DFT results

At the DFT (PBEsol) level, Bi2O2Se (C2/c) shows a unit cell volume (20 atoms) of 386.7 Å³.